First-principles data

Boltzmann equation in the hybrid HSE06 run on Ba2Ta2O7 (No. 63) finished: fractional contribution of the wave-like channel to κph at T = 300 K (BTE, HSE06 force constants) = 15.33 %, average fractional linewidth Γ/ω at T = 300 K from the HSE06 phonon BTE = 3.17 %, average lattice thermal conductivity at 300 K (HSE06) = 3.35 W m⁻¹ K⁻¹
Boltzmann equation in the hybrid HSE06 run on chalcopyrite ZnGeP2 (No. 122) finished: fractional contribution of the wave-like channel to κph at T = 300 K (BTE, HSE06 force constants) = 0.43 %, κL anisotropy (max/min) at 300 K from the HSE06 phonon BTE = 1.05, lattice contribution to the thermal conductivity at 300 K, minimized over direction (Boltzmann equation, HSE06 hybrid functional) = 40.05 W m⁻¹ K⁻¹, average fractional linewidth Γ/ω at T = 300 K from the HSE06 phonon BTE = 0.73 %, average lattice thermal conductivity at 300 K (HSE06) = 40.7 W m⁻¹ K⁻¹; vs experiment: thermal conductivity = 0.35 W/(cm K) (chalcopyrite, single crystal)